Computed values

rhombohedral BaO3Ti | PBEsol | cell volume V (hexagonal axes, Z = 3) 190.4 Å³
cubic InPd2Zn [Fm-3m, #225] | optB88-vdW | cell volume V 263.8 Å³ | number of atoms in the cell 16 | volume per atom 16.49 Å³
orthorhombic ClGa [Cmcm, #63] | r2SCAN+D4 | cell volume V 191.5 Å³ | number of atoms in the cell 8
TaMoO4 [I41md] | PET-OMat-S (machine-learned potential) (remark: doubtful: it relaxed to a cell whose proportions differ from the given one's by over 8%) | cell volume V 298.7 Å³ | number of atoms in the cell 24 | volume per atom 12.44 Å³